* RuY2Zn (space group P4/mmm): r2SCAN meta-GGA energy above the hull (EAH) 0.0 meV atom⁻¹, atomisation energy per atom 4.40 eV per atom, density of states at the Fermi energy 0.63 per eV per atom, unrenormalised electronic heat capacity coefficient 5.92 mJ/(mol K²), density ρ 6.75 g cm⁻³
* CaLa2O6Ti (space group P21/c): r2SCAN meta-GGA 50 K vibrational entropy 17 J/(mol K), 100 K vibrational entropy 59 J/(mol K), 200 K vibrational entropy 148 J/(mol K), 298 K vibrational entropy 222 J/(mol K), 600 K vibrational entropy 378 J/(mol K), 1000 K vibrational entropy 501 J/(mol K)
* Cu3S3Y (space group P-31m): r2SCAN meta-GGA 50 K vibrational entropy 28.0 J/(mol K), 100 K vibrational entropy 83.3 J/(mol K), 200 K vibrational entropy 173.6 J/(mol K), 298 K vibrational entropy 235.9 J/(mol K), 600 K vibrational entropy 353.5 J/(mol K), 1000 K vibrational entropy 441.7 J/(mol K)
* BiPdSb (space group P21/m): r²SCAN+rVV10 energy above the hull (EAH) 47 meV atom⁻¹, atomisation energy per atom 3.50 eV per atom, density of states at the Fermi energy 0.44 per eV per atom, unrenormalised electronic heat capacity coefficient 3.09 mJ/(mol K²), density ρ 9.70 g cm⁻³, ΔH_f (incl. SOC) -0.225 eV per atom
* amorphous B0.42Al0.39Ba0.19O1.405: r²SCAN+rVV10 (remark: a learned potential made the glass) vibrational entropy S_vib at room temperature 2.02 k_B per atom, zero-point vibrational energy (ZPVE) 100 meV atom⁻¹
* Ni12SnSb3 (space group P4/mmm): r2SCAN meta-GGA energy above the hull (EAH) 27 meV atom⁻¹, atomisation energy per atom 4.27 eV per atom, density of states at the Fermi energy 0.76 per eV per atom, unrenormalised electronic heat capacity coefficient 28.5 mJ/(mol K²), density ρ 9.82 g cm⁻³, ΔH_f (incl. SOC) -0.100 eV per atom
* Ge2Mn3Sc3Si (space group P-62m): r2SCAN meta-GGA energy above the hull (EAH) 0.0 meV atom⁻¹, atomisation energy per atom 4.50 eV per atom, density of states at the Fermi energy 0.57 per eV per atom, unrenormalised electronic heat capacity coefficient 12.06 mJ/(mol K²), density ρ 5.17 g cm⁻³
* Ti2Ga (space group P63/mmc): PET-OMAD-S (machine-learned potential) lowest zone-center optical phonon frequency (negative if imaginary) 112.0 1/cm, average linear thermal expansion coefficient at room temperature 12.05 10⁻⁶/K, macroscopic Grüneisen parameter at room temperature 1.815, C_p at room temperature 70.80 J/(mol K), standard entropy at 298.15 K 88.56 J/(mol K)
* InLa2O6Y (space group P21/c): r2SCAN meta-GGA C_V at 50 K 43 J/(mol K), C_V at 100 K 103 J/(mol K), C_V at 200 K 177 J/(mol K), C_V at 298 K 209 J/(mol K), C_V at 600 K 238 J/(mol K), C_V at 1000 K 245 J/(mol K)
* amorphous As19Se47Te34: r²SCAN+rVV10 (remark: a learned potential made the glass) vibrational entropy S_vib at room temperature 5.56 k_B per atom, zero-point vibrational energy (ZPVE) 21.8 meV atom⁻¹
* C2H8ONI (space group P-1): r²SCAN+rVV10 C_V at 50 K 42 J/(mol K), C_V at 100 K 68 J/(mol K), C_V at 200 K 96 J/(mol K), C_V at 298 K 120 J/(mol K), C_V at 600 K 185 J/(mol K), C_V at 1000 K 238 J/(mol K)
* amorphous Si0.51Ca0.22B0.14Al0.13O1.645: r²SCAN+rVV10 (remark: a learned potential made the glass) vibrational entropy S_vib at room temperature 1.85 k_B per atom, zero-point vibrational energy (ZPVE) 98.2 meV atom⁻¹
* UCoGa5 (space group P4/mmm): r2SCAN meta-GGA energy above the hull (EAH) 0.0 meV atom⁻¹, atomisation energy per atom 3.86 eV per atom, density of states at the Fermi energy 0.46 per eV per atom, unrenormalised electronic heat capacity coefficient 7.63 mJ/(mol K²), density ρ 8.93 g cm⁻³, ΔH_f (incl. SOC) -0.379 eV per atom; vs experimental value: Sommerfeld coefficient 10.01 mJ/(mol K²) (approximate value), density 8.88 g/cm³ (HoGa5Co type, single crystal, X-ray density, X-ray diffraction)
* Cu2O10Se2Tl (space group C2/m): r2SCAN meta-GGA energy above the hull (EAH) 143 meV atom⁻¹, atomisation energy per atom 3.44 eV per atom, density of states at the Fermi energy 0.07 per eV per atom, unrenormalised electronic heat capacity coefficient 2.4 mJ/(mol K²), density ρ 4.81 g cm⁻³, ΔH_f (incl. SOC) -0.536 eV per atom
* MnNbSi (space group Pnma): r2SCAN meta-GGA energy above the hull (EAH) 0.0 meV atom⁻¹, atomisation energy per atom 5.39 eV per atom, density of states at the Fermi energy 0.30 per eV per atom, unrenormalised electronic heat capacity coefficient 2.10 mJ/(mol K²), density ρ 6.90 g cm⁻³
* Ti2TaCu6 (space group P6/mmm), at 4.5 GPa: PBEsol+DMFT Sommerfeld constant 10.332 mJ/(mol K²)
* Ti6ZnAl5 (space group Cmmm): r2SCAN meta-GGA energy above the hull (EAH) 3 meV atom⁻¹, atomisation energy per atom 4.37 eV per atom, density of states at the Fermi energy 0.46 per eV per atom, unrenormalised electronic heat capacity coefficient 13.1 mJ/(mol K²), density ρ 4.21 g cm⁻³
* Cd4Be3Si3O12S (space group P-43n): r2SCAN meta-GGA C_V at 50 K 74 J/(mol K), C_V at 100 K 161 J/(mol K), C_V at 200 K 290 J/(mol K), C_V at 298 K 380 J/(mol K), C_V at 600 K 501 J/(mol K), C_V at 1000 K 545 J/(mol K)
* Si2TeZr5 (space group I4/mcm): r2SCAN meta-GGA energy above the hull (EAH) 0.0 meV atom⁻¹, atomisation energy per atom 5.92 eV per atom, density of states at the Fermi energy 0.65 per eV per atom, unrenormalised electronic heat capacity coefficient 12.32 mJ/(mol K²), density ρ 6.62 g cm⁻³, ΔH_f (incl. SOC) -0.910 eV per atom
* CdPd2Zr (space group Fm-3m): PET-OMAD-S (machine-learned potential) lowest zone-center optical phonon frequency (negative if imaginary) 102.2 1/cm, average linear thermal expansion coefficient at room temperature 12.83 10⁻⁶/K, macroscopic Grüneisen parameter at room temperature 2.381, C_p at room temperature 99.28 J/(mol K), standard entropy at 298.15 K 162.16 J/(mol K)
* CuPd2Sn (space group Fm-3m): PBEsol+DMFT Sommerfeld constant 3.352 mJ/(mol K²)
* BeHg2Te3 (space group Cmc21): r²SCAN+rVV10, harmonic, at constant volume harmonic heat capacity C_V at 298 K (r2SCAN) 139.8 J/(mol K)
* GaO3Sc (space group C2/c): r2SCAN meta-GGA 50 K vibrational entropy 3.5 J/(mol K), 100 K vibrational entropy 17.0 J/(mol K), 200 K vibrational entropy 52.5 J/(mol K), 298 K vibrational entropy 85.5 J/(mol K), 600 K vibrational entropy 159.0 J/(mol K), 1000 K vibrational entropy 219.5 J/(mol K)
* VNiZn2 (space group P4/mmm): r2SCAN meta-GGA energy above the hull (EAH) 23 meV atom⁻¹, atomisation energy per atom 3.24 eV per atom, density of states at the Fermi energy 0.25 per eV per atom, unrenormalised electronic heat capacity coefficient 2.40 mJ/(mol K²), density ρ 7.79 g cm⁻³